barium bismuth arsenide (Ba3Bi2As4) (C2/c) by PET-OMAD-S+D3(BJ) (machine-learned potential) -> volume of the conventional unit cell 1099 Å³, number of formula units Z 4
CoCd12As23 (P1) by r2SCAN+rVV10 -> volume of the conventional unit cell 889.6 Å³, number of atoms in the cell 36